Task: estimate the r²SCAN+rVV10 result for CsPdH (Cmcm).
Answer: compression modulus 21 GPa

Task: estimate the r2SCAN meta-GGA result for NbCoRhPd (Pmmm).
Answer: mean net atomic charge of Nb from Bader analysis 1.39 e, mean net atomic charge of Co from Bader analysis -0.01 e, mean net atomic charge of Rh from Bader analysis -0.70 e and mean net atomic charge of Pd from Bader analysis -0.68 e